DFT results

Ba7Pd(BO3)6 [R-3] was studied in r2SCAN meta-GGA, where its 15 component of the elastic stiffness tensor in Voigt notation equals 1.3 GPa.

hexagonal Ir1 Sn1 Zr1 [P6̄2c] was studied in r2SCAN meta-GGA, where its position of the reflectivity dip equals 440 nm and its R_min at the reflectivity dip equals 46 %.

BaSrAg2P2 [P-3m1] was studied in HSE06 + SOC, where its intrinsic carrier concentration at 600 K equals 7.1e+16 per cm³ and its intrinsic carrier concentration at 900 K equals 1.3e+18 per cm³.

Within r2SCAN meta-GGA, cubic ordered GaSb₀.₁₂₅As₀.₈₇₅ [F4̄3m] is found to have a DOS effective mass m_d* of the conduction band of 0.046 m₀, an effective density of states in the conduction band at 300 K of 2.5e+17 per cm³, an energy offset of the second conduction band from the first of 0.43 eV, an effective mass of holes of 0.35 m₀, a hole DOS effective mass of 1.1 m₀ and an effective density of states in the valence band at 300 K of 3e+19 per cm³.

Within r²SCAN+rVV10, orthorhombic Cs1 Mn1 S3 Y1 [Cmcm] is found to have a hull distance of 0.0 meV atom⁻¹, an atomisation energy per atom of 4.81 eV atom⁻¹ and a theoretical density of 3.79 g/cm^3.

Within r²SCAN+U, TlTiF4 [C2/c] is found to have a Néel transition temperature of 5.0 K, a magnetic transition temperature (MFA) of 11 K, a T_CW of -9.8 K, a spin-wave bandwidth of 5.9 meV and a maximum magnon velocity of 2.5 km/s.

Y6MnGe2S14 [P3] was studied in r2SCAN meta-GGA, where its DOS effective mass m_d* of the conduction band equals 6.4 m₀, its effective density of states in the conduction band at 300 K equals 4.1e+20 per cm³, its gap to the next-higher conduction band in the same spin channel equals 0.04 eV, its effective mass of holes equals 24 m₀, its hole DOS effective mass equals 15 m₀ and its effective density of states in the valence band at 300 K equals 1.5e+21 per cm³.

Within GGA-PBEsol, hexagonal As1 Cr1 Rh1 [P6̄2m] (parallel spin alignment) is found to have a net spin moment of 1.14 μ_B/atom.

monoclinic K2 N4 Np1 Pu1 [P2/m] was studied in r2SCAN meta-GGA, where its magnetic moment on the neptunium atom equals 1.33 μB and its magnetic moment on the plutonium atom equals 3.57 μB.

Within r2SCAN meta-GGA, hexagonal Na6 P4 W1 [P6₃mc] is found to have a SOC-corrected cohesive energy of 3.06 eV atom⁻¹.

Within r2SCAN meta-GGA, orthorhombic Bi2 Ge1 O5 [Cmc2₁] is found to have a spontaneous polarization P_s of 31.8 μC/cm², a barrier height for polarisation switching, upper bound of 25.5 meV atom⁻¹, an upper limit on the depth of the polar energy well of 25.5 meV atom⁻¹, an intrinsic coercive field E_c (upper bound) of 13.4 MV/cm and a total-energy difference E(nonpolar reference) − E(polar) of 25.5 meV atom⁻¹.

A sheet of MgCl2 was studied in HSE12s, where its conduction band minimum below the vacuum level equals 1.73 eV.

Within PET-OMat-S+D3(BJ) (machine-learned potential), tetragonal Au1 Li1 O4 Sr2 [P4/mmm] is found to have a min. optical phonon freq. at Γ (imag. as negative) of 102.7 cm-1, an isotropic average of the lattice thermal conductivity tensor at 300 K of 5.708 W/m·K, a lattice thermal conductivity perpendicular to the c axis at 300 K of 5.705 W/m·K, a lattice thermal conductivity κ_L along c at 300 K of 5.716 W/m·K and an average lattice thermal conductivity of the isotopically pure crystal at 300 K of 5.746 W/m·K.

The (201) surface of cubic Pt1 Si1 Sr1 [P2₁3] was studied in r²SCAN+rVV10, where its surface energy σ equals 1.33 J m-2.

Within r2SCAN meta-GGA, orthorhombic C3 Nb2 Zr1 [Immm] is found to have a rigidity modulus of 201 GPa, a Young's modulus of elasticity of 489 GPa, a Poisson coefficient of 0.21, a theoretical density of 7.35 g/cm^3, a bulk modulus of elasticity of 284 GPa and a universal anisotropy factor A_U of 0.12.

Within HSE06 hybrid DFT, an atomically thin sheet of rhombohedral Se1 Sn2 Te2 [R3̄m] (1L) is found to have a calculated bandgap energy of 0.00 eV.

rhombohedral Ca1 Mg1 Se2 [R3̄m] was studied in diffusion Monte Carlo on cohesion (with LDA's fixed nodes, against r²SCAN+rVV10), where its DMC correction to the cohesive energy equals -0.19 eV atom⁻¹.

tetragonal Cl5 F1 K2 Re1 [I4mm] was studied in r²SCAN+rVV10, where its absolute local spin moment on Re including SOC equals 1.31 μB.

The (110) surface of tetragonal Sc4 Zr1 [I4/m] (film 5.1 angstroms in thickness) was studied in HISS, where its density of electronic states g(E) within roughly 0.2 eV on either side of the Fermi level equals 1.462 states/eV per atom.

Rb3Ir2H9 [P63/mmc] was studied in HSE06 hybrid DFT, where its calculated lowest direct bandgap equals 3.57 eV.

Within r²SCAN+rVV10, triclinic Ni1 Te5 Zn3 [P1] is found to have a formation energy per atom of -0.39 eV atom⁻¹.

monoclinic Se8 Sn3 Ta1 [P2/m] was studied in DFT-LDA, where its density of electronic states g(E) within roughly 0.4 eV on either side of the Fermi level equals 0.243 states/eV per atom.

tetragonal Pb1 Ti8 [I4/mmm] was studied in r2SCAN meta-GGA, where its incompressibility equals 106 GPa.

Within r2SCAN meta-GGA, orthorhombic Ga1 Ge1 Pt4 Sc2 [Amm2] is found to have a 11 component of the elastic stiffness tensor in Voigt notation of 343 GPa, a 12 component of the elastic stiffness tensor in Voigt notation of 130 GPa, a 13 component of the elastic stiffness tensor in Voigt notation of 114 GPa, a 22 component of the elastic stiffness tensor in Voigt notation of 198 GPa, a 23 component of the elastic stiffness tensor in Voigt notation of 147 GPa and a 33 component of the elastic stiffness tensor in Voigt notation of 206 GPa.

tetragonal Al2 La1 O6 Y1 [P4/mmm] was studied in MACE-MPA-0 (machine-learned potential), where its C44 equals 136.0 GPa, its Poisson's ratio ν_H in the Hill approximation equals 0.238, its longitudinal acoustic velocity (polycrystalline average) equals 7.817 km/s, its polycrystalline transverse sound velocity equals 4.583 km/s and its Debye temperature derived from elastic moduli equals 686.8 K.

trigonal Al1 As4 Ga1 In2 [P3m1] (using the In₂GaAlP₄ cell parameters) was studied in GGA-PBEsol, where its min. optical phonon freq. at Γ (imag. as negative) equals 18.61 cm-1.

Mn on Sc's site in SrSc2S4 [Pnma] (site 4c at 0.08 0.25 0.9) was studied in HSE06 hybrid DFT, where its ε(0/+) − E_v equals 0.40 eV, its E_c − ε(0/+) equals 1.93 eV, its ε(-/0) − E_v equals 0.73 eV and its E_c − ε(-/0) equals 1.60 eV.

orthorhombic Bi5 Nb3 O15 [Pnc2] was studied in r²SCAN+rVV10, where its formation energy per atom equals -2.13 eV atom⁻¹.

Within r²SCAN+D3(BJ), rhombohedral In1 O6 Sc3 [R3̄] is found to have a formation energy per atom of -3.35 eV atom⁻¹.

Within r²SCAN+rVV10, CsLiDy2S4 [Cmcm] is found to have a volume per atom of 24.3 Å³/atom.

monoclinic Cu2 Hg1 S1 Se3 Sn1 [Cm] was studied in HSE06 + SOC, where its smallest eigenvalue of the electron effective-mass tensor equals 0.069 m₀, its maximum electron effective mass m*_e,max over all directions equals 0.081 m₀, its DOS effective mass m_d* of the conduction band equals 0.067 m₀, its effective density of states in the conduction band at 300 K equals 4.4e+17 per cm³, its effective mass of holes equals 0.77 m₀ and its smallest principal hole effective mass equals 0.51 m₀.

amorphous Sb₂₈Te₂₀Se₅₂ (at.%) was studied in r²SCAN+rVV10 (remark: a learned potential made the glass; its conductivities tend to be high), where its κ_min (Cahill-Pohl, 300 K) equals 0.26 W/m·K, its glass-limit thermal conductivity from Cahill's formula for T ≫ Θ_D equals 0.26 W/m·K, its P-wave velocity V_P equals 2.24 km/s and its shear wave speed equals 1.20 km/s.